With r2SCAN+U, we obtain for Cr$_2$CuCaBa$_2$F$_{14}$ (C2/c) a magnitude of e²qQ/h at the Ca site of 2.54 MHz, a highest NQR transition frequency for Ca of 0.511 MHz, a principal EFG component V$_{zz}$ at the Cu site of -20.7 ×10²¹ V/m², an EFG asymmetry parameter η at the Cu site of 0.69, a magnitude of e²qQ/h at the Cu site of 110 MHz and a highest NQR transition frequency for Cu of 59.3 MHz.

Calculations on GaInNi$_2$Co$_2$Mn$_2$ (P$\bar{4}$m2) with r²SCAN yield a magnitude of e²qQ/h at the Ni site of 1.50 MHz, a highest NQR transition frequency for Ni of 0.764 MHz, a principal EFG component V$_{zz}$ at the In site of -0.44 ×10²¹ V/m², an EFG asymmetry parameter η at the In site of 0.00, a magnitude of e²qQ/h at the In site of 8.23 MHz and a highest NQR transition frequency for In of 1.37 MHz.

With r²SCAN, we obtain for In$_4$Au$_3$K (P4/mmm) a magnitude of e²qQ/h at the In site of 32.0 MHz and a highest NQR transition frequency for In of 4.97 MHz.

Calculations on CoK$_2$S$_2$ (Ibam) with r2SCAN+rVV10 yield a magnitude of e²qQ/h at the Co site of 15.6 MHz, a highest NQR transition frequency for Co of 3.25 MHz, a principal EFG component V$_{zz}$ at the S site of -4.24 ×10²¹ V/m², an EFG asymmetry parameter η at the S site of 0.09, a magnitude of e²qQ/h at the S site of 7.11 MHz and a highest NQR transition frequency for S of 3.56 MHz.